Crystal  Symmetry  Case  Theory  Remark  Result
CsMnBiCl6  P312  -  r2SCAN+rVV10  -  largest spin moment on one atom 4.589 μB
monoclinic CoC₄N₂H₈O₄  C2/m, no. 12  two-dimensional structure, 2 layers  HISS  -  largest spin moment on one atom 2.721 μB
tetragonal CuFeAg₂P₂O₈  P4̄, no. 81  on the lattice of Ag2FeCuAs2O8  hybrid DFT (HSE06)  doubtful: it relaxed to a cell whose proportions differ from the given one's by over 8%  largest spin moment on one atom 3.570 μB
Mn2TiSe4  Cm  (010) surface, 7.0 Å film  hybrid DFT (HSE06)  -  largest spin moment on one atom 4.599 μB
tetragonal RuHfPb₂O₆  I4/m, no. 87  (100) face, 5.6 Å film  DFT (PBEsol)  -  largest spin moment on one atom 0.000 μB
Mg3BN3  P4/mmm  Zn substituting for B, 1 in 8  DFT (r2SCAN)  -  largest spin moment on one atom 0.123 μB
trigonal Mn₃Mg₃Se₄Te₂  P3m1, no. 156  -  DFT (PBEsol)  not the ground state  largest spin moment on one atom 4.359 μB
monoclinic H₂CoSO₅  C2/c, no. 15  -  DFT (PBEsol)  -  largest spin moment on one atom 2.514 μB
βII-lithium iron silicate  -  -  DFT (r2SCAN)  -  largest spin moment on one atom 3.402 μB
Cd2MnI6  P-31m  -  optPBE-vdW  -  largest spin moment on one atom 4.358 μB
monoclinic LiH₃NI  P2₁, no. 4  neutral H vacancy (site 3 of 3), 24-atom cell  rVV10  doubtful: differences from other cells or methods may come from unequal k-meshes, smearings or other settings  largest spin moment on one atom 0.290 μB
tetragonal MnMgRb₂F₆  P4/mmm, no. 123  -  DSH  not the ground state  largest spin moment on one atom 4.723 μB
triclinic RuLaBa₂O₆  P1̄, no. 2  Rb-for-Ba substitution, 1 in 6  DFT (r2SCAN)  not the ground state; doubtful: differences from other cells or methods may come from unequal k-meshes, smearings or other settings  largest spin moment on one atom 1.645 μB
trigonal CrAg₂S₂F  P3̄m1, no. 164  spins tetrahedral  DFT (PBEsol)  -  largest spin moment on one atom 2.776 μB; energy relative to the parallel start 22.95 meV per Cr atom
rhombohedral VWTe₄  R3m, no. 160  on the lattice of WMoTe4  hybrid DFT (HSE06)  -  largest spin moment on one atom 1.463 μB
monoclinic MoSrF₆  C2/m, no. 12  -  DFT (r2SCAN)  doubtful: it relaxed to a cell whose proportions differ from the given one's by over 8%  largest spin moment on one atom 1.242 μB